{"formula": "famatinite-type In₃GaAs₄", "sg": "I4̄2m, tetragonal", "xc": "r²SCAN", "magnetic moment [μB/formula unit]": 0.00}
{"formula": "Li₃NiB₃O₇", "sg": "P1̄, triclinic", "xc": "PBE+U", "remark": "another spin order may be lower", "magnetic moment [μB/formula unit]": 2.00}
{"formula": "Bi2Hf46O94(O2)", "sg": "Imm2", "xc": "r²SCAN", "magnetic moment [μB/formula unit]": 0.00}
{"formula": "Nd2Cu2Cd", "sg": "Cmmm", "xc": "WC", "remark": "other calculations of this phase find no net moment", "magnetic moment [μB/formula unit]": 7.81}
{"formula": "MoGaSi", "sg": "Fdd2, orthorhombic", "xc": "r²SCAN", "magnetic moment [μB/formula unit]": 0.00}
{"formula": "BaInFeF₆", "sg": "P3m1, trigonal", "xc": "LDA+U", "remark": "another spin order may be lower", "magnetic moment [μB/formula unit]": 5.00}
{"formula": "Ba₂TlBi", "sg": "Amm2, orthorhombic", "xc": "r²SCAN", "magnetic moment [μB/formula unit]": 0.00}
{"formula": "FeGa", "sg": "P4/mmm, tetragonal", "xc": "r²SCAN", "magnetic moment [μB/formula unit]": 0.00}
{"formula": "Cs₂NaCrI₆", "sg": "P3̄m1, trigonal", "xc": "HSE06", "remark": "other calculations of this phase find no net moment", "magnetic moment [μB/formula unit]": 3.0}
{"formula": "Cs3BiS3", "sg": "P213", "xc": "r²SCAN+rVV10", "magnetic moment [μB/formula unit]": 0.00}
{"formula": "Li₂Sc₂CO₂", "sg": "R3̄m, rhombohedral", "xc": "GGA-PBEsol", "magnetic moment [μB/formula unit]": 0.00}
{"formula": "Ba₁₀Bi₄O₃", "sg": "I4/mmm, tetragonal", "xc": "r²SCAN+rVV10", "magnetic moment [μB/formula unit]": 0.00}
{"formula": "Rb₂Li₂PaTe₄", "sg": "C2/m, monoclinic", "xc": "r²SCAN+rVV10", "magnetic moment [μB/formula unit]": 0.00}
{"formula": "MnGa₂SiO₆", "sg": "P6̄m2, hexagonal", "xc": "GGA-PBEsol", "remark": "another spin order may be lower", "magnetic moment [μB/formula unit]": 4.29}
{"formula": "SnS (tin monosulfide)", "sg": "Pmn2₁, orthorhombic", "xc": "HSE06+D3", "magnetic moment [μB/formula unit]": 0.00}
{"formula": "Sc₆SiS₅", "sg": "C2/m, monoclinic", "xc": "r²SCAN", "magnetic moment [μB/formula unit]": 0.00}